* BaAl2Ga2O7 [P6_3/m]: GGA-PBEsol conventional cell volume 293.3 Å³, number of atoms in the cell 24, volume per atom 12.22 Å³
* Al3GaO6 [Cm]: MACE-MPA-0+D3(BJ) (machine-learned potential) conventional cell volume 196.8 Å³, number of formula units Z 2
* InGaAl2P4 [Pmm2]: GFN1-xTB (tight binding) conventional cell volume 181.6 Å³, number of atoms in the cell 8, volume per atom 22.70 Å³
* Ta2NiGe [P2_1/m]: r2SCAN meta-GGA conventional cell volume 122.2 Å³, number of formula units Z 2, volume per atom 15.28 Å³
* SnGe3 [Cc]: GGA-PBE conventional cell volume 402.1 Å³, number of formula units Z 4
* B1 sodium iodide: GGA-PBE conventional cell volume 278.5 Å³, number of formula units Z 4
* In4Sb3P [P-43m]: DFT-LDA conventional cell volume 252.8 Å³, number of formula units Z 1, volume per atom 31.59 Å³
* MgCdCl4 [C2/m]: PBEsol+D3 conventional cell volume 271.5 Å³, number of atoms in the cell 12, volume per atom 22.62 Å³